Calculated properties

| Formula | Space group | Method | Remark | Result |
|---|---|---|---|---|
| hexagonal Ni₃Ge | #194 | r²SCAN | - | magnetic moment 0.00 μB/formula unit |
| cubic TlInCl₂ | #225 | r²SCAN+rVV10 | - | total magnetization 0.00 μB per formula unit |
| trigonal KAlSi | #164 | r²SCAN | - | total spin moment 0.00 μB/formula unit |
| tetragonal indium oxide (In₂O₃) | #137 | r²SCAN | - | magnetic moment 0.00 μB/formula unit |
| cubic Ag₃In₈Ga | #221 | r²SCAN | - | net magnetic moment 0.00 μB per formula unit |
| AgAuTe | Cmcm | r²SCAN+D4 | - | total magnetic moment per formula unit 0.00 Bohr magnetons |
| rhombohedral ZrFeNi₃Pd | #160 | r²SCAN-L | another spin order may be lower | total magnetic moment 3.72 μB per formula unit |
| hexagonal Ir₂Te₃S | #186 | r²SCAN+rVV10 | - | net magnetic moment 0.00 μB/formula unit |
| rhombohedral Pt₁₁TiS₂₄ | #148 | rev-vdW-DF2 | - | magnetic moment 0.00 μB/formula unit |
| Co3Al2Si3O12 | Ia-3d | revTPSS | in its own antiferromagnetic order | total magnetization 0.00 μB per formula unit |
| monoclinic AgIn₁₇Sb₆S₃₆ | #6 | HSEsol | - | total magnetic moment per formula unit 0.00 Bohr magnetons |
| tetragonal cobalt(II) selenide | - | r²SCAN | - | total magnetic moment per formula unit 0.00 Bohr magnetons |